Calculated properties

rhombohedral Mg₂FeCo₃ [R-3m] by r2SCAN meta-GGA -> absorption cross section per unit volume of a small sphere in water from 400 to 700 nm 20 μm²/μm³, absorption cross section per unit volume of a small sphere in water from 700 to 1350 nm 4.3 μm²/μm³
tetragonal BiAl₂Se₄ [P4/nnc], self-trapped electron by r2SCAN+rVV10 -> EST 0.25 eV, energy level below the conduction band minimum 0.93 eV, lattice deformation energy 0.68 eV